Calculated properties

At the GGA-PBEsol level, Cs₂Na₃AgF₆ in C2, monoclinic shows a unit cell volume of 423.3 Å³ and a number of formula units Z of 2.
At the r²SCAN level, RaUN₂ in R3̄m, rhombohedral shows a unit cell volume (hexagonal axes) of 224.3 Å³ and a number of atoms in the cell of 12.
According to GAM, Ba3Sr3SnPb2Ge3 in C2 has a volume of the conventional unit cell of 916.2 Å³, a number of formula units Z of 2 and a volume per atom of 38.18 Å³.
According to r²SCAN, VZnC in P2₁/m, monoclinic has a unit cell volume (Z = 26) of 851.0 Å³.
At the PET-OMat-S (machine-learned potential) level, Al₂SiTe in I4̄2d, tetragonal shows a unit cell volume (Z = 4) of 430.8 Å³ and a volume per atom of 26.92 Å³.
At the BEEF-vdW level, NiAlAsSe in R3m shows a unit cell volume (hexagonal axes, Z = 3) of 258.5 Å³.
At the r2SCAN+D3(BJ) level, Ta2MoReS8 in Cm shows a unit cell volume of 441.4 Å³ and a number of formula units Z of 2.
According to r²SCAN, ordered CdSe₀.₅Te₀.₅ in P3m1, trigonal has a conventional cell volume of 512.4 Å³ and a number of atoms in the cell of 16.